First-principles data

We ran DFT (PBEsol) on Hf2PdN [R3m] and found that its directionally averaged resistivity–mean free path product is 17.31 10⁻¹⁶ Ω m², its bulk resistivity × MFP, basal plane is 12.85 10⁻¹⁶ Ω m², its ρλ product along [001] is 56.58 10⁻¹⁶ Ω m², its polycrystalline Poisson's ratio ν (Hill average) is 0.325, its speed of sound (longitudinal, polycrystalline) is 4.680 km s⁻¹ and its polycrystalline transverse sound velocity is 2.382 km s⁻¹. We ran r2SCAN meta-GGA on V2W3 [R-3m, #166] (remark: doubtful) and found that its directionally averaged resistivity–mean free path product is 9.865 10⁻¹⁶ Ω m².